Calculated properties

Rb2PtNp3O12 (R-3m)
functional: r2SCAN shifted to the HSE06 gap
refractive index at 589 nm (across c): 2.30
refractive index at 589 nm (along c): 2.40

Cs4In2S5 (P-1)
functional: r2SCAN+rVV10 shifted to the HSE06 gap
refractive index at 589 nm (at 11° from a): 2.04
refractive index at 589 nm (nearly perpendicular to the ac plane): 2.07
refractive index at 589 nm (at 32° from c): 2.13

RbTmBeS3 (Cmcm)
functional: r2SCAN shifted to the HSE06 gap
refractive index at 589 nm (along a): 2.21
refractive index at 589 nm (along b): 2.09
refractive index at 589 nm (along c): 2.20

YInGa2Cl6 (R3)
functional: r2SCAN+rVV10 shifted to the HSE06 gap
refractive index at 589 nm (across c): 2.10
refractive index at 589 nm (along c): 2.14

Ra2CaTe3 (P-3m1)
functional: r2SCAN+rVV10 shifted to the HSE06 gap
refractive index at 589 nm (across c): 2.53
refractive index at 589 nm (along c): 2.56

TlPb2PuCl8 (Pmmm)
functional: r2SCAN+rVV10 shifted to the HSE06 gap
refractive index at 589 nm (along a): 1.93
refractive index at 589 nm (along b): 1.95
refractive index at 589 nm (along c): 1.95

LaCrO4 (P21/c)
functional: r2SCAN+U shifted to the HSE06 gap
refractive index at 589 nm (along b): 2.18
refractive index at 589 nm (nearly perpendicular to the ab plane): 2.24
refractive index at 589 nm (at 6° from a): 2.36

Cs2USeBr5 (I4mm)
functional: r2SCAN+U shifted to the HSE06 gap
refractive index at 589 nm (across c): 1.96
refractive index at 589 nm (along c): 2.24